## cobalt gallium germanide Co₂GaGe (space group Fm3̄m)
SCAN results
magnetic moment: 0.36 μB per atom

## LiScMo3O8 (space group P63mc)
r2SCAN+U results
magnetic moment: 0.00 μB per atom

## barium cobalt oxide Ba₂CoO₄ (space group Cmcm)
r2SCAN+U results
magnetic moment: 0.00 μB per atom

## SrCuScF6 (space group P21)
DFT (r2SCAN) results
magnetic moment: 0.00 μB per atom

## Zr₄FeAl intermetallic (space group P4/mcc)
DFT (r2SCAN) results
magnetic moment: 0.00 μB per atom

## K3Pt6AuB2 (space group R-3m)
DFT (r2SCAN) results
magnetic moment: 0.00 μB per atom

## UNi4Sn (space group F-43m)
DFT (r2SCAN) results
magnetic moment: 0.00 μB per atom

## Sr3Th2NpN6 (space group C2/m)
DFT (r2SCAN) results
magnetic moment: 0.25 μB per atom

## lanthanum germanide La₃Ge₅ (space group Fdd2)
DFT (r2SCAN) results
magnetic moment: 0.00 μB per atom

## thallium silver cobalt chloride TlAgCoCl₄ (space group I4̄)
r2SCAN+U+rVV10 results
magnetic moment: 0.43 μB per atom

## lithium iron chloride LiFeCl₄ (space group I4̄)
DFT-PBEsol results
magnetic moment: 0.83 μB per atom

## copper zinc aluminum sulfide CuZn₂AlS₄ (space group I4̄)
DFT (r2SCAN) results
magnetic moment: 0.00 μB per atom

## barium manganese oxide BaMnO₃ (space group P6₃cm)
r2SCAN+U results
magnetic moment: 0.00 μB per atom

## lead nickel plutonium oxide PbNiPuO₆ (space group P3̄1c)
r2SCAN+U results
magnetic moment: 0.00 μB per atom

## magnesium iron vanadium oxide Mg₂FeV₃O₁₁ (space group P1̄)
r2SCAN+U results
magnetic moment: 0.00 μB per atom

## technetium aluminum germanide TcAlGe (space group Cmcm)
DFT (r2SCAN) results
magnetic moment: 0.00 μB per atom

## GeSb₂Te₄ (space group R3m)
r2SCAN+D4 results
magnetic moment: 0.00 μB per atom

## CaMnSn intermetallic (space group P4/nmm)
hybrid DFT (HSE06) results
magnetic moment: 0.00 μB per atom

## HfCrAl₄ intermetallic (space group Pmma)
DFT (r2SCAN) results
magnetic moment: 0.00 μB per atom

## titanium niobium carbide Ti₂Nb₂C₃ (space group C2/m)
DFT (r2SCAN) results
magnetic moment: 0.00 μB per atom

## CsGdTeS (space group P6̄m2)
r2SCAN+rVV10 results
magnetic moment: 0.00 μB per atom

## lithium silver oxide LiAgO₂ (space group P2₁/c)
DFT (r2SCAN) results
magnetic moment: 0.00 μB per atom

## Fr2EuAgBr6 (space group Fm-3m)
r2SCAN+rVV10 results
magnetic moment: 0.60 μB per atom

## Ti₆MoCo₅ intermetallic (space group Cmmm)
DFT (r2SCAN) results
magnetic moment: 0.26 μB per atom